Simulation summary

vdW-DF-cx predicts that tetragonal CuFe₂Co₂Ni₇ in P4̄m2 has a unit-cell volume (Z = 1) of 127.7 Å³.
r2SCAN predicts that orthorhombic LuAlO₃ in Imma has a unit cell volume (20 atoms) of 198.4 Å³.
r2SCAN gives hexagonal La₃CuGeS₇ in P6₃ a unit cell volume of 550.6 Å³ and a number of atoms in the cell of 24.
r2SCAN gives orthorhombic Nb₃Zr₂W₃ in Immm a cell volume of 289.9 Å³ and a number of atoms in the cell of 16.
r2SCAN gives orthorhombic Sn₂SiO₆ in P2₁2₁2 a volume of the conventional unit cell (36 atoms) of 378.0 Å³.
r2SCAN+rVV10 gives monoclinic AgTa₃V₂O₁₃ in C2 a cell volume V of 462.5 Å³, a number of formula units Z of 2 and a volume per atom of 12.17 Å³.
r2SCAN predicts that Nb3TaCN3 in Pmm2 has a cell volume V of 86.94 Å³ and a number of formula units Z of 1.
r2SCAN+rVV10 predicts that tetragonal Ga₂SbTe₄ in P4/nnc has a unit cell volume (Z = 4) of 902.4 Å³.
HSE06 predicts that tetragonal ZrS in P4/nmm has a unit cell volume (Z = 2) of 70.65 Å³.
PBEsol gives Heusler ScPd₂In a unit cell volume of 272.9 Å³ and a number of atoms in the cell of 16.
r2SCAN predicts that orthorhombic La₃Pt₄Ga₄ in Immm has a cell volume (Z = 2) of 450.3 Å³.
r2SCAN gives hexagonal Ho₇Pt₃ in P6₃mc a conventional cell volume (Z = 2) of 517.4 Å³.
rev-vdW-DF2 gives SiS2 in P42/nmc a unit cell volume of 124.6 Å³, a number of formula units Z of 2 and a volume per atom of 20.76 Å³.
PBE gives MgMoPt in F-43m a volume of the unit cell (12 atoms) of 224.6 Å³.
r2SCAN+D3(BJ) gives cubic MgLiBi in F4̄3m a cell volume (Z = 4) of 267.0 Å³.
rev-vdW-DF2 gives orthorhombic Ti₂N₂ICl in Pmm2 a unit cell volume of 112.3 Å³ and a number of formula units Z of 1.
r2SCAN+rVV10 gives Sn2Sb2Te5 in P-3m1 a unit cell volume of 290.7 Å³ and a number of atoms in the cell of 9.
HSE06 gives Sn2SeS in Pmc21 a unit cell volume of 213.3 Å³ and a number of formula units Z of 2.
PBEsol predicts that Lu2AgO2 in I4/mmm has a unit cell volume of 165.2 Å³, a number of atoms in the cell of 10 and a volume per atom of 16.52 Å³.
PBEsol predicts that trigonal LiAlPb₂O₆ in P3̄1m has a conventional cell volume of 113.8 Å³ and a number of atoms in the cell of 10.
r2SCAN gives trigonal YAl₇N₈ in P3m1 a volume of the unit cell of 180.2 Å³ and a number of formula units Z of 1.
HSE06 predicts that tetragonal BeB₂CN₄ in I4̄2m has a unit cell volume of 94.40 Å³ and a number of atoms in the cell of 16.
r2SCAN gives cubic Nb₃Mo in Fm3̄m a cell volume of 276.3 Å³ and a number of formula units Z of 4.
r2SCAN+U predicts that monoclinic Ba₂CuSn₂F₁₄ in C2/c has a unit cell volume (Z = 4) of 1158 Å³.